LaAg₁₀Al₂ in #69; r2SCAN meta-GGA; ε_2 at 0.5 eV excluding the intraband (Drude) term 112; ε_2 at 0.75 eV excluding the intraband (Drude) term 76; ε_2 at 1 eV excluding the intraband (Drude) term 52; ε_2 at 1.25 eV excluding the intraband (Drude) term 35; ε_2 at 1.5 eV excluding the intraband (Drude) term 23; ε_2 at 2 eV excluding the intraband (Drude) term 13
BAs, Br migration by the interstitial mechanism, zinc-blende, charge +1; CCSD(T) embedded in RPA+ (remark: The region's orbitals weren't clearly set apart from the rest in both structures, so the two regions may not be alike; The program warned of embedding_orbital_count_uncertain; this method missed its lab check); migration energy for three-dimensional diffusion 1.11 eV
Sc3CuO6 in P-1, +1.5% biaxial strain in the (010) plane; DFT (PBEsol) (remark: without LO-TO splitting); top zone-centre optical mode 658 cm^-1
NbS4 in C2/c, As on S's site, site 8f at 0.25 0.44 0.56; r2SCAN+rVV10 with HSE06 band edges; PL band width W(300 K) for electron capture by the 0 state 0.19 eV
La₅Ir₂O₁₂ in #12; r2SCAN meta-GGA; net magnetization 0.00 μ_B/atom
CrPa₄O₁₀ in #2; r2SCAN meta-GGA; net magnetization 0.13 μ_B/atom
W3NbMo2Pt2 in I212121; PET-OMAD-S (machine-learned potential); formation energy per atom -0.07 eV per atom
MgGa2Se4 in P-42m; rMGGAC (remark: doubtful: the run may have ended in a false, metastable or unconverged electronic or spin state); electron effective mass 0.24 m₀
Bi2MgO4 in C2/m, interstitial O, in the growth that favours it most; r2SCAN with HSE06 band edges; formation energy (charge +3, Fermi level at VBM) -0.25 eV; formation energy (charge +2, Fermi level at VBM) 0.26 eV; formation energy (charge +1, Fermi level at VBM) 1.39 eV; formation energy (charge 0, Fermi level at VBM) 2.30 eV; formation energy (charge -1, Fermi level at VBM) 3.57 eV
HfZrH4 in P4/mmm; r2SCAN meta-GGA; bulk modulus K 148 GPa
ordered Hg₀.₅Cd₀.₅Te₀.₅Se₀.₅ in #160; r2SCAN+rVV10; phonon mean-free-path at a normalised accumulated thermal conductivity of 0.5 at room temperature (Peierls–Boltzmann equation, r²SCAN) 8.3 nm; four-phonon (4ph) share of scattering among the phonons responsible for heat transport at room temperature from the Peierls–Boltzmann equation in r2SCAN 43.6 %
TiSe₂ in #186, +1.6% biaxial (0001) strain at constant perpendicular cell length; optB88-vdW; lowest zone-center optical phonon frequency (negative if imaginary) 27.35 cm^-1
Mn₂VGe in #225, (331) facet; r2SCAN meta-GGA; work function Φ 3.93 eV
LiAlSi2O6 in C2/c, Ti on Al's site; r2SCAN with HSE06 band edges; E_ZPL (hole capture, initial charge 0) 4.14 eV; structural relaxation energy after a defect of charge 0 captures a hole 1.25 eV; ⟨ħω⟩ (h⁺ capture, initial q = 0) 91 meV; lower bound on the electron–phonon coupling strength (Huang–Rhys S) for hole capture at defect charge 0 13.7; classical barrier for nonradiative hole capture in charge state 0 1.67 eV; vertical emission energy for radiative hole capture by the 0 state 2.89 eV
ordered GaSe₀.₇₅S₀.₂₅ in #186, hole carriers; r2SCAN + SOC; S at carrier concentration 1e+18 cm⁻³ and T = 600 K 557 μV K⁻¹; S at carrier concentration 1e+19 cm⁻³ and T = 600 K 359 μV K⁻¹; S at carrier concentration 1e+20 cm⁻³ and T = 600 K 163 μV K⁻¹
Ba₄Sn₃O₁₀ in #139, antisite barium on the tin sublattice, Wyck. 2a, frac. coords. 0 0 0; r2SCAN with HSE06 band edges; zero-phonon line energy E_ZPL for capture of an electron by the defect with charge -1 1.64 eV; structural relaxation energy after a defect of charge -1 captures an electron 1.39 eV; mean phonon energy ħω for electron capture at q = -1 44 meV; lower-bound Huang-Rhys factor for capture of an electron by the defect with charge -1 31.8; classical barrier for electron capture by multiphonon emission at a center of charge -1 0.01 eV
Mg₂Zn₂Al₃ in #12; r2SCAN meta-GGA; 3d orbital population per Zn atom (occupied states) 10; normalized first moment of the occupied Zn 3d projected density of states about E_F -7.91 eV; 3p orbital population per Al atom (occupied states) 2.7; normalized first moment of the occupied Al 3p projected density of states about E_F -3.71 eV
Bi₂Te₃(0001)/WS₂(0001); r2SCAN+rVV10 with HSE06 band edges; conduction band offset (film relative to the substrate) -1.10 eV
Hf₃Zr₃PtSb₂ in #189, -1% (0001) biaxial strain; r2SCAN meta-GGA; strain along the (0001) plane normal 0.979 %
Te₅Se in #1; DFT-LDA; enthalpy of mixing ΔH_mix with respect to pure P3121 tellurium and P3121 selenium 1.010 meV atom⁻¹
KNbOBr₂Cl₂ in #5; r2SCAN+rVV10; principal component of the electric field gradient at the bromine site 19.7 ×10²¹ V/m²; EFG asymmetry parameter η at the Br site 0.35; abs(C_Q) for Br 147 MHz; highest NQR transition frequency for Br 75.0 MHz; principal component of the electric field gradient at the chlorine site 8.14 ×10²¹ V/m²; EFG asymmetry parameter η at the Cl site 0.45
Re2NS2Cl11 in C2/c; r2SCAN+rVV10; electron effective mass m_e* at 15° from the (001) normal 11 m₀; electron effective mass at 15° from the a axis 30 m₀
ordered Ba₀.₅Sr₀.₅YF₅ in #12; DFT (PBEsol) (remark: doubtful); harmonic average of the effective mass of holes over crystal directions 1.137 m₀
K₅UO₆ in #12; r2SCAN shifted to the HSE06 gap; zero-frequency electronic refractive index 2.00; ε_∞ 4.01; index of refraction n for 589 nm light 2.00; optical birefringence (λ → ∞) 0.016; optical anisotropy Δn (589 nm) 0.510; lowest photon energy with direct absorption coefficient α_dir ≥ 1 μm⁻¹ 1.06 eV